Calculated properties

With r²SCAN, we obtain for TiAsSe [Immm] an incompressibility of 103 GPa.
Calculations on Y3CBi [Cmmm] with r²SCAN yield a maximum ρλ over the transport axes of 37.0 ×10⁻¹⁶ Ω m².
Calculations on the (001) surface of K2Na3SiP3 [Pnma] (ending in Na over P, from the bulk band edges) with HSE06 yield a CBM depth below vacuum of 2.0 eV.
Calculations on BaAu4Al8Si [P4mm, tetragonal] with r²SCAN yield a cell volume per atom of 19 Å3/atom.